Formula; Space group; Functional; Result
tin titanium telluride Sn2TiTe6; C2/m; rVV10; cell volume (Z = 2) 572.1 Å³
TaV2Os intermetallic; F-43m; DFT-r2SCAN; unit cell volume (16 atoms) 232.2 Å³
WPd3 intermetallic; I4/mmm; DFT-HSE06; cell volume (Z = 2) 117.1 Å³
PbCN2; R-3m; optB86b-vdW; "unit-cell volume (hexagonal axes) 207.5 Å³; number of formula units Z 3"
ZrZnCoAl intermetallic; F-43m; DFT-r2SCAN; unit-cell volume (Z = 4) 235.3 Å³
beryllium gallium telluride BeGa2Te2; P-3m1; r2SCAN+rVV10; volume of the conventional unit cell (40 atoms) 998.8 Å³
LiO3Br; R3m; LAK; "cell volume V (hexagonal axes) 239.9 Å³; number of atoms in the cell 15"
LiFeGe2O6; C2/c; r2SCAN+U; cell volume V (Z = 4) 456.0 Å³